Calculated properties

gallium antimonide (GaSb) by PBE → unit cell volume 239.9 Å³, number of atoms in the cell 8
Hf4CS (P63/mmc) by r²SCAN → unit cell volume (12 atoms) 212.6 Å³
magnesium zinc oxide (MgZnO2) (#156) by vdW-DF-cx → unit cell volume 48.19 Å³, number of formula units Z 1
zirconium titanium oxide (ZrTiO4) (#13) by r²SCAN → unit cell volume (12 atoms) 154.3 Å³